formula & space group & method & compression modulus [GPa] & experiment \\
\hline
rhombohedral MgSc$_{2}$O & R3m, No. 160 & DFT-PBEsol & 81 & - \\
orthorhombic Mn$_{11}$Ge$_{8}$ & Pnma, No. 62 & DFT-r2SCAN & 80 & - \\
tetragonal AgSc$_{2}$AsSe$_{2}$ & I$\bar{4}$m2, No. 119 & DFT-r2SCAN & 54 & - \\
orthorhombic ordered Sc$_{0.5}$Al$_{0.5}$N & Pmc2$_{1}$, No. 26 & DFT-r2SCAN & 159 & - \\
Pt2GeSi2 & P21/m & PET-MAD-S 1.6 (machine-learned potential) & 129 & - \\
orthorhombic YGe$_{2}$ & Cmmm, No. 65 & DFT-r2SCAN & 76 & - \\
tetragonal ordered MgRuSn$_{0.5}$Ge$_{0.5}$ & P4mm, No. 99 & DFT-r2SCAN & 86 & - \\
monoclinic Y$_{5}$AsTe$_{5}$ & C2/m, No. 12 & r2SCAN+rVV10 & 56 & - \\
hexagonal Ta$_{2}$FeGa$_{3}$ & P6$_{3}$/mmc, No. 194 & DFT-r2SCAN & 180 & - \\
YbMgGa4 & P-6m2 & DFT-r2SCAN & 66 & - \\
CaFeAl11 & C2/m & DFT-r2SCAN & 82 & - \\
monoclinic niobium oxytrifluoride & Cc, No. 9 & DFT-r2SCAN & 34 & - \\
monoclinic HfZrTaTe$_{6}$ & Cm, No. 8 & rVV10 & 32 & - \\
D019 MoRh$_{3}$ & - & DFT-r2SCAN & 297 & - \\
rhombohedral Hf$_{2}$C & R$\bar{3}$m, No. 166 & DFT-r2SCAN & 141 & - \\
rhombohedral Li(O$_{2}$)$_{4}$ & R$\bar{3}$m, No. 166 & r2SCAN+rVV10 & 23 & - \\
tetragonal Nb$_{4}$Ag & I4/m, No. 87 & DFT-r2SCAN & 158 & - \\
GdNiGa4 & Cmcm & DFT-r2SCAN & 96 & - \\
Sc3Pd2Zn3 & P-62m & PET-OMAD-S (machine-learned potential) & 92 & - \\
cubic disodium sulfide & - & r2SCAN, Reuss's bound at 300 K & 28 & bulk modulus 49.4 GPa (antifluorite) \\
orthorhombic K$_{5}$(O$_{2}$)Br$_{3}$ & Pcca, No. 54 & r2SCAN+rVV10 & 18 & - \\
orthorhombic MnCoAl$_{2}$ & Cmcm, No. 63 & DFT-r2SCAN & 118 & - \\
tetragonal ScIrGa$_{4}$Al & P4/mmm, No. 123 & DFT-r2SCAN & 110 & - \\
trigonal Sb$_{2}$Te & P$\bar{3}$m1, No. 164 & r2SCAN+rVV10 & 59 & - \\
orthorhombic TaTi$_{3}$C$_{2}$Si$_{2}$ & Pmm2, No. 25 & DFT-PBEsol & 164 & - \\
KAuS & Cmcm & DFT-r2SCAN & 18 & - \\
cubic Ti$_{4}$Ni$_{3}$PtGe$_{4}$ & P$\bar{4}$3m, No. 215 & SevenNet-0 (machine-learned potential) & 137 & - \\
monoclinic NbFe$_{2}$Ni$_{8}$ & C2/m, No. 12 & DFT-r2SCAN & 206 & - \\
orthorhombic Sc$_{2}$Zn$_{3}$Ga & Pmm2, No. 25 & DFT-r2SCAN & 89 & - \\
hexagonal HfTa$_{2}$Nb$_{3}$N$_{6}$ & P$\bar{6}$m2, No. 187 & DFT-PBEsol & 336 & - \\
BeHgSiSe4 & I-4 & DFT-r2SCAN & 46 & - \\
tetragonal CdScTe & P4/nmm, No. 129 & r2SCAN+rVV10 & 61 & - \\